Simulation summary

formula & symmetry & case & functional & remark & result \\
\hline
ceria (CeO2) & - & O vacancy & HSE06 & a lower state of v_O(0) may be missing & μ_spin(q = 0) 2 Bohr magnetons \\
MgO & - & substitutional F impurity at the O site paired with a substitutional Sc impurity at the Mg site & HSE06 & - & μ_spin(q = +2) 0 Bohr magnetons; μ_spin(q = +1) 1 Bohr magnetons \\
2H-WS2 & - & substitutional O impurity at the S site paired with a S vacancy & HSE06 & - & μ_spin(q = 0) 0 Bohr magnetons; μ_spin(q = -1) 1 Bohr magnetons \\
GaSb & - & substitutional Te impurity at the Sb site & HSE06 & - & μ_spin(q = +1) 0 Bohr magnetons \\
hexagonal La2O3 & P-3m1 & Ge on La's site next to a vacancy of La & HSE06 & Ge_La–v_La can rearrange into a lower defect & μ_spin(q = -2) 0 Bohr magnetons \\
α-Al2O3 & - & substitutional C impurity at the Al site paired with a substitutional C impurity at the Al site & HSE06 & the host may rearrange around C_Al–C_Al(0); C_Al–C_Al(0) may not be converged & μ_spin(q = 0) 0 Bohr magnetons \\
cubic Y2O3 & - & substitutional Ca impurity at the Y site paired with an Y vacancy & HSE06 & Ca_Y–v_Y(-4) may not be converged & μ_spin(q = -4) 0 Bohr magnetons \\
InP & - & substitutional C impurity at the P site & HSE06 & - & μ_spin(q = -1) 0 Bohr magnetons \\
GaAs & - & Ga-on-As antisite paired with a substitutional Te impurity at the As site & HSE06 & - & μ_spin(q = 0) 1 Bohr magnetons; μ_spin(q = -1) 0 Bohr magnetons \\
4H-SiC & - & substitutional N impurity at the C site & HSE06 & - & μ_spin(q = +1) 0 Bohr magnetons \\
bixbyite In2O3 & Ia-3 & Sn on In's site next to interstitial F & HSE06 & - & μ_spin(q = 0) 0 Bohr magnetons \\
ZnO & - & substitutional Cl impurity at the O site paired with a substitutional In impurity at the Zn site & HSE06 & - & μ_spin(q = +2) 0 Bohr magnetons \\